compound; space group; theory; magnetic moment per formula unit [μB]
TiTa2S6; P-31m; r2SCAN+rVV10; 0.00